Calculated properties

orthorhombic Au₂Y₃La in No. 26 was studied in r2SCAN meta-GGA, where its convex hull distance ΔE_hull equals 19 meV per atom, its cohesive energy equals 4.53 eV/atom, its DOS(E_F) equals 0.92 per eV per atom, its bare electronic specific heat coefficient γ equals 13.02 mJ/(mol K²), its density equals 8.07 g cm⁻³ and its formation enthalpy with spin-orbit coupling equals -0.706 eV/atom.

Within r2SCAN meta-GGA, Nb2V3Ni in P63/mmc is found to have a convex hull distance ΔE_hull of 23 meV per atom, a cohesive energy of 5.38 eV/atom, a DOS(E_F) of 1.09 per eV per atom, a bare electronic specific heat coefficient γ of 15.42 mJ/(mol K²) and a density of 7.60 g cm⁻³.